Q: What does r2SCAN+rVV10 give for orthorhombic Cs₃F₂I (Immm)?
A: The E_hull is 24 meV atom⁻¹, the atomization energy per atom is 3.45 eV per atom, the D_calc is 4.28 g/cm³ and the spin-orbit-corrected formation energy per atom is -2.519 eV per atom.

Q: What does DFT (r2SCAN) give for orthorhombic Cu₂O₇Sr₂TlY (Pmm2)?
A: The E_hull is 0.0 meV atom⁻¹, the atomization energy per atom is 4.99 eV per atom, the D_calc is 6.79 g/cm³ and the spin-orbit-corrected formation energy per atom is -2.103 eV per atom.

Task: estimate the r2SCAN+U result for tetragonal dibarium ferrite (P4/mmm).
Answer: E_hull 44 meV atom⁻¹ and D_calc 6.00 g/cm³

Task: estimate the r2SCAN+rVV10 result for trigonal Br₆InPu₂ (P-31m).
Answer: E_hull 94 meV atom⁻¹, atomization energy per atom 3.73 eV per atom, D_calc 5.36 g/cm³ and spin-orbit-corrected formation energy per atom -1.575 eV per atom

Task: estimate the r2SCAN+rVV10 result for monoclinic C₄H₃BrN₂O (P2₁/c).
Answer: E_hull 261 meV atom⁻¹, atomization energy per atom 4.89 eV per atom and D_calc 2.36 g/cm³

Task: estimate the DFT (r2SCAN) result for tetragonal AgCdCs₂F₆ (I4/mmm).
Answer: E_hull 24 meV atom⁻¹, atomization energy per atom 3.44 eV per atom and D_calc 5.51 g/cm³

Q: What does r2SCAN+rVV10 give for triclinic C₁₄H₁₁ClN₄O₂S (P-1)?
A: The E_hull is 272 meV atom⁻¹, the atomization energy per atom is 5.05 eV per atom and the D_calc is 1.64 g/cm³.

Q: What does DFT (r2SCAN) give for CuTi2O2(PO4)2 (P21/c)?
A: The E_hull is 0.0 meV atom⁻¹, the atomization energy per atom is 5.80 eV per atom and the D_calc is 3.60 g/cm³.
In the lab, CuTi2O2(PO4)2 (P21/c) shows a density of 3.71 g/cm³ (α, powder).

Task: estimate the r2SCAN+rVV10 result for triclinic C₁₈H₃₂O₂₂Y₂ (P-1).
Answer: E_hull 125 meV atom⁻¹, atomization energy per atom 4.79 eV per atom and D_calc 1.83 g/cm³

Q: What does DFT (r2SCAN) give for rhombohedral CdHgO₂ (R-3m)?
A: The E_hull is 0.0 meV atom⁻¹, the atomization energy per atom is 2.66 eV per atom, the D_calc is 8.72 g/cm³ and the spin-orbit-corrected formation energy per atom is -0.864 eV per atom.

Task: estimate the DFT (r2SCAN) result for TbAgSe2 (I41md) (remark: 4f levels left out).
Answer: E_hull 39 meV atom⁻¹ and D_calc 7.09 g/cm³
In the lab, TbAgSe2 (tetragonal, AgYbS2 type, I41md) shows a density of 7.17 g/cm³ (X-ray).

Task: estimate the r2SCAN+rVV10 result for K3NaTl2Br6 (C2/m).
Answer: E_hull 26 meV atom⁻¹, atomization energy per atom 3.04 eV per atom, D_calc 4.20 g/cm³ and spin-orbit-corrected formation energy per atom -1.552 eV per atom

Task: estimate the DFT (r2SCAN) result for Lu2O2(CO3) (Cmcm).
Answer: E_hull 0.0 meV atom⁻¹, atomization energy per atom 6.81 eV per atom and D_calc 7.98 g/cm³

Q: What does r2SCAN+rVV10 give for monoclinic LiNaSe₃Te (P2₁/m)?
A: The E_hull is 39 meV atom⁻¹, the atomization energy per atom is 2.93 eV per atom, the D_calc is 4.39 g/cm³ and the spin-orbit-corrected formation energy per atom is -0.700 eV per atom.

Task: estimate the r2SCAN+rVV10 result for triclinic C₈H₂₀Cl₂CoN₄O₄ (P-1).
Answer: E_hull 333 meV atom⁻¹, atomization energy per atom 4.03 eV per atom and D_calc 1.63 g/cm³

Task: estimate the DFT (r2SCAN) result for monoclinic Ga₂SSe₂ (Cc).
Answer: E_hull 8 meV atom⁻¹, atomization energy per atom 3.47 eV per atom and D_calc 4.49 g/cm³

Task: estimate the r2SCAN+rVV10 result for tetragonal Br₇Cs₂Mg₂Rb (I4/mmm).
Answer: E_hull 27 meV atom⁻¹, atomization energy per atom 3.26 eV per atom and D_calc 4.01 g/cm³

Q: What does r2SCAN+rVV10 give for C14H18N2O5 (P-1)?
A: The E_hull is 148 meV atom⁻¹, the atomization energy per atom is 4.81 eV per atom and the D_calc is 1.49 g/cm³.

Task: estimate the r2SCAN+rVV10 result for monoclinic AgCl₄Na (P2₁/c).
Answer: E_hull 17 meV atom⁻¹, atomization energy per atom 2.61 eV per atom and D_calc 3.13 g/cm³

Task: estimate the DFT (r2SCAN) result for orthorhombic CsF₅Pb (Imma).
Answer: E_hull 8 meV atom⁻¹, atomization energy per atom 3.57 eV per atom, D_calc 4.73 g/cm³ and spin-orbit-corrected formation energy per atom -2.402 eV per atom

Task: estimate the r2SCAN+rVV10 result for C3H9Cl2N5 (P-1).
Answer: E_hull 206 meV atom⁻¹, atomization energy per atom 4.00 eV per atom and D_calc 1.57 g/cm³

Q: What does DFT (r2SCAN) give for tetragonal O₂SSrZr (P4mm)?
A: The E_hull is 103 meV atom⁻¹, the atomization energy per atom is 6.35 eV per atom and the D_calc is 4.36 g/cm³.

Task: estimate the r2SCAN+rVV10 result for rhombohedral BiBr₈RbZn₂ (R-3).
Answer: E_hull 33 meV atom⁻¹, atomization energy per atom 2.65 eV per atom, D_calc 4.66 g/cm³ and spin-orbit-corrected formation energy per atom -1.063 eV per atom

Task: estimate the r2SCAN+rVV10 result for rhombohedral CuS₃Sb (R-3).
Answer: E_hull 38 meV atom⁻¹, atomization energy per atom 3.48 eV per atom, D_calc 4.52 g/cm³ and spin-orbit-corrected formation energy per atom -0.242 eV per atom

Q: What does DFT (r2SCAN) give for triclinic AsCuO₅Ru (P-1)?
A: The E_hull is 52 meV atom⁻¹, the atomization energy per atom is 4.49 eV per atom and the D_calc is 5.95 g/cm³.

Q: What does r2SCAN+rVV10 give for triclinic C₁₀H₁₂AgF₃N₂O₂ (P-1)?
A: The E_hull is 264 meV atom⁻¹, the atomization energy per atom is 4.65 eV per atom and the D_calc is 2.13 g/cm³.

Q: What does DFT (r2SCAN) give for NaSn(AsO4)(CO3) (P21)?
A: The E_hull is 56 meV atom⁻¹, the atomization energy per atom is 4.74 eV per atom, the D_calc is 3.57 g/cm³ and the spin-orbit-corrected formation energy per atom is -1.586 eV per atom.

Q: What does r2SCAN+U give for monoclinic Bi₂MnO₆Ti (Pm)?
A: The E_hull is 37 meV atom⁻¹, the D_calc is 7.08 g/cm³ and the spin-orbit-corrected formation energy per atom is -1.984 eV per atom.

Q: What does DFT (r2SCAN) give for orthorhombic P₂Ru₂Th (Pnma)?
A: The E_hull is 0.0 meV atom⁻¹, the atomization energy per atom is 6.20 eV per atom, the D_calc is 10.03 g/cm³ and the spin-orbit-corrected formation energy per atom is -1.137 eV per atom.

Task: estimate the r2SCAN+rVV10 result for triclinic AsGeP (P1).
Answer: E_hull 132 meV atom⁻¹, atomization energy per atom 3.46 eV per atom and D_calc 4.05 g/cm³

Q: What does r2SCAN+rVV10 give for monoclinic Ac₂K₃NdTe₆ (C2/m) (remark: 4f levels left out)?
A: The E_hull is 5 meV atom⁻¹, the D_calc is 5.19 g/cm³ and the spin-orbit-corrected formation energy per atom is -1.706 eV per atom.

Task: estimate the r2SCAN+U+rVV10 result for monoclinic Br₃CuMn (P2₁/m).
Answer: E_hull 34 meV atom⁻¹ and D_calc 4.84 g/cm³